Computed values

According to r2SCAN+rVV10, MgGaBi2 in P4/mmm has an interband ε2 (3 eV) of 14 and an interband ε2 (5 eV) of 4.2.
According to DFT-r2SCAN, Zr2IrSi2 in C2/m has an interband ε2 (0.5 eV) of 47, an interband ε2 (0.75 eV) of 27, an interband ε2 (1 eV) of 23, an interband ε2 (1.25 eV) of 22, an interband ε2 (1.5 eV) of 21 and an interband ε2 (2 eV) of 21.